Computed values

Meep, on r²SCAN predicts that orthorhombic MoMn3B4 (#25) has a WGP ER (λ = 365 nm) of 30.2 dB and a wire-grid transmission for the passed polarisation at 365 nm of 65 %.
Meep, on r²SCAN gives Hf3InC (Pm-3m) a WGP ER (λ = 365 nm) of 36.9 dB and a wire-grid transmission for the passed polarisation at 365 nm of 67 %.
Meep, on r²SCAN gives Laves phase U2Fe3Ge a WGP ER (λ = 365 nm) of 36.1 dB and a wire-grid transmission for the passed polarisation at 365 nm of 65 %.
Meep, on r²SCAN gives B20 RhSi (#198) a WGP ER (λ = 365 nm) of 30.4 dB and a wire-grid transmission for the passed polarisation at 365 nm of 65 %.